Calculated properties

AmTlSe2 (R-3m) / r2SCAN+rVV10 / energy above hull: 0.0 meV/atom / cohesive energy: 3.94 eV/atom / states at Fermi level: 0.51 per eV per atom / unenhanced Sommerfeld coefficient: 4.80 mJ/(mol K²) / density: 8.50 g/cm³ / formation energy with spin-orbit coupling: -1.340 eV/atom
LTT NiNd2O4 / r2SCAN+U / vibrational entropy (50 K): 12.6 J/(mol K) / vibrational entropy (100 K): 44.8 J/(mol K) / vibrational entropy (200 K): 111.3 J/(mol K) / vibrational entropy (298 K): 164.5 J/(mol K) / vibrational entropy (600 K): 274.4 J/(mol K) / vibrational entropy (1000 K): 360.5 J/(mol K)
AgLaMgP2 (P3m1) / PET-OMAD-S (machine-learned potential) / lowest optical phonon at the zone centre (negative if imaginary): 92.41 cm⁻¹ / mean linear thermal expansion coefficient at 300 K: 13.66 10⁻⁶/K / thermal expansion coefficient across the c axis at 300 K: 13.04 10⁻⁶/K / thermal expansion coefficient along the c axis at 300 K: 14.89 10⁻⁶/K / mean Grüneisen parameter at 300 K: 1.710 / heat capacity at constant pressure at 300 K: 118.35 J/(mol K)
TiSc3As4 (R-3m) / r2SCAN, harmonic / ratio of the lowest phonon gap's upper edge to its lower (1 if there is no gap) by r2SCAN: 1 / zero-point energy by r2SCAN: 35.1 meV per atom / vibrational entropy at 298 K by r2SCAN: 236.0 J/(mol K)
SiTeS (I212121) / r²SCAN / mean linear thermal expansion coefficient at 300 K: 10.05 10⁻⁶/K / mean Grüneisen parameter at 300 K: 0.513 / heat capacity at constant pressure at 300 K: 65.70 J/(mol K) / entropy at 298.15 K: 94.05 J/(mol K)
ReO2Cl3 (Pnnm) / r2SCAN+rVV10 / vibrational entropy (50 K): 28.2 J/(mol K) / vibrational entropy (100 K): 67.8 J/(mol K) / vibrational entropy (200 K): 132.0 J/(mol K) / vibrational entropy (298 K): 178.8 J/(mol K) / vibrational entropy (600 K): 271.8 J/(mol K) / vibrational entropy (1000 K): 345.0 J/(mol K)
PbTi2N (R-3m) / PBEsol+DMFT / electronic heat capacity coefficient γ: 6.216 mJ/(mol K²)
Rh6MnMo5 (Cmmm) / r²SCAN / energy above hull: 41 meV/atom / cohesive energy: 5.52 eV/atom / states at Fermi level: 0.55 per eV per atom / unenhanced Sommerfeld coefficient: 15.6 mJ/(mol K²) / density: 11.08 g/cm³
CrReNi8 (P4/m) / PBEsol+DMFT / electronic heat capacity coefficient γ: 42.15 mJ/(mol K²)
AlGa3PdNi3 (R3) / r²SCAN / energy above hull: 41 meV/atom / cohesive energy: 4.26 eV/atom / states at Fermi level: 0.30 per eV per atom / unenhanced Sommerfeld coefficient: 5.60 mJ/(mol K²) / density: 8.39 g/cm³
Co65B25Si10 glass / r²SCAN (remark: a learned potential made the glass) / vibrational entropy at 300 K: 2.72 k_B per atom / zero-point energy: 54.8 meV/atom
Ga4Nb2Sc (I4/mmm) / r²SCAN / energy above hull: 8 meV/atom / cohesive energy: 4.54 eV/atom / states at Fermi level: 0.34 per eV per atom / unenhanced Sommerfeld coefficient: 5.60 mJ/(mol K²) / density: 7.00 g/cm³
rocksalt ZrN (Fm-3m), spin-orbit: if heavy / r2SCAN with the coupling to phonons / Sommerfeld coefficient γ in r2SCAN, with any correction for spin-orbit coupling: 2.82 mJ/(mol K²) [measured: Sommerfeld coefficient = 2.66 mJ/(mol K²) (nearly stoichiometric composition)]
GaPd14Te (Amm2) / r²SCAN / energy above hull: 86 meV/atom / cohesive energy: 4.03 eV/atom / states at Fermi level: 1.02 per eV per atom / unenhanced Sommerfeld coefficient: 38.4 mJ/(mol K²) / density: 11.41 g/cm³ / formation energy with spin-orbit coupling: -0.121 eV/atom
MgPt4Al3 (Pmma) / r²SCAN / energy above hull: 66 meV/atom / cohesive energy: 5.40 eV/atom / states at Fermi level: 0.25 per eV per atom / unenhanced Sommerfeld coefficient: 4.64 mJ/(mol K²) / density: 12.59 g/cm³ / formation energy with spin-orbit coupling: -0.969 eV/atom
Zr4Hf3TiGe4 (I-42m), on the lattice of Zr4TiNb3Ge4 / PBEsol+DMFT / electronic heat capacity coefficient γ: 19.34 mJ/(mol K²)
Ag3Pt (C2/m) / r²SCAN / energy above hull: 19 meV/atom / cohesive energy: 3.60 eV/atom / states at Fermi level: 0.32 per eV per atom / unenhanced Sommerfeld coefficient: 3.00 mJ/(mol K²) / density: 12.95 g/cm³ / formation energy with spin-orbit coupling: -0.011 eV/atom
V2GaC (P63/mmc), -1% uniaxial strain along [1-100] / PBEsol+DMFT / electronic heat capacity coefficient γ: 6.752 mJ/(mol K²)
Zr2SiN4 (Pmma) / PET-MAD, harmonic, at constant volume, on a structure that the potential relaxed and DFT didn't / harmonic heat capacity at 298 K by a learned potential: 121.1 J/(mol K)
rhombohedral AlBiO3 (R3c) / r²SCAN / lowest optical phonon at the zone centre (negative if imaginary): 79.72 cm⁻¹ / mean linear thermal expansion coefficient at 300 K: 7.256 10⁻⁶/K / mean Grüneisen parameter at 300 K: 1.049 / heat capacity at constant pressure at 300 K: 95.30 J/(mol K) / entropy at 298.15 K: 98.05 J/(mol K)
marcasite FeS2 (Pnnm), P = 2 GPa / PET-OMAD-S (machine-learned potential) / lowest optical phonon at the zone centre (negative if imaginary): 199.0 cm⁻¹ / mean linear thermal expansion coefficient at 300 K: 6.777 10⁻⁶/K / mean Grüneisen parameter at 300 K: 1.319 / heat capacity at constant pressure at 300 K: 61.29 J/(mol K) / entropy at 298.15 K: 51.84 J/(mol K) [measured: FeS2 (Pa-3) at ambient pressure: linear thermal expansion coefficient = 8.9 10⁻⁶/K (320 K); FeS2 (marcasite, Pnnm) at ambient pressure: heat capacity = 62 J/(mol K), standard entropy = 53.9 J/(mol K) (298 K); FeS2 (pyrite, Pa-3) at ambient pressure: Grüneisen parameter = 1.47]
Pt7Mg3 (C2/m) / r²SCAN / energy above hull: 17 meV/atom / cohesive energy: 5.15 eV/atom / states at Fermi level: 0.61 per eV per atom / unenhanced Sommerfeld coefficient: 14.3 mJ/(mol K²) / density: 15.62 g/cm³ / formation energy with spin-orbit coupling: -0.635 eV/atom
Al4Ni15V (P4/mmm) / r²SCAN / energy above hull: 0.0 meV/atom / cohesive energy: 4.84 eV/atom / states at Fermi level: 0.49 per eV per atom / unenhanced Sommerfeld coefficient: 23.4 mJ/(mol K²) / density: 7.90 g/cm³
Ni3Pt2Co2 (R3m) / PBEsol+DMFT / electronic heat capacity coefficient γ: 136.85 mJ/(mol K²)